Simulation summary

BeLi2Cl4 in Pnma, orthorhombic
functional: DFT-r2SCAN
single-axis rms displacement u_rms (Li, 0 K): 0.109 Å
single-axis rms displacement u_rms (Be, 0 K): 0.072 Å
single-axis rms displacement u_rms (Cl, 0 K): 0.060 Å

cobalt dioxide (CoO2) in C2/m, monoclinic
functional: r2SCAN+U+rVV10
single-axis rms displacement u_rms (Co, 0 K): 0.035 Å
single-axis rms displacement u_rms (O, 0 K): 0.051 Å

Pr2Br5 in P2_1/m, monoclinic
functional: r2SCAN+rVV10
single-axis rms displacement u_rms (Pr, 0 K): 0.038 Å
single-axis rms displacement u_rms (Br, 0 K): 0.047 Å

HgHo2O4 in C2/m, monoclinic
functional: DFT-r2SCAN
single-axis rms displacement u_rms (Ho, 0 K): 0.030 Å
single-axis rms displacement u_rms (Hg, 0 K): 0.033 Å
single-axis rms displacement u_rms (O, 0 K): 0.055 Å

BeMgSi2P4 in I-4, tetragonal
functional: DFT-r2SCAN
single-axis rms displacement u_rms (Mg, 0 K): 0.057 Å
single-axis rms displacement u_rms (Be, 0 K): 0.070 Å
single-axis rms displacement u_rms (Si, 0 K): 0.048 Å
single-axis rms displacement u_rms (P, 0 K): 0.048 Å

sodium tetrasulfide (NaS2) in I-42d, tetragonal
functional: DFT-r2SCAN
single-axis rms displacement u_rms (Na, 0 K): 0.081 Å
single-axis rms displacement u_rms (S, 0 K): 0.064 Å

Al2InSb3 in Cc, monoclinic
functional: r2SCAN+rVV10
single-axis rms displacement u_rms (In, 0 K): 0.043 Å
single-axis rms displacement u_rms (Al, 0 K): 0.055 Å
single-axis rms displacement u_rms (Sb, 0 K): 0.040 Å

monticellite (calcium magnesium orthosilicate)
functional: DFT-r2SCAN
single-axis rms displacement u_rms (Ca, 0 K): 0.045 Å
single-axis rms displacement u_rms (Mg, 0 K): 0.052 Å
single-axis rms displacement u_rms (Si, 0 K): 0.041 Å
single-axis rms displacement u_rms (O, 0 K): 0.054 Å